Q: What does PBEsol give for Al₅P₄Sb (space group I4̄m2, #119)?
A: The unit cell volume is 439.8 Å³ and the number of formula units Z is 2.